First-principles data

DFT (PBEsol) gives zirconium nitride (P63/mmc) a conventional cell volume (4 atoms) of 49.10 Å³ and a volume per atom of 12.28 Å³.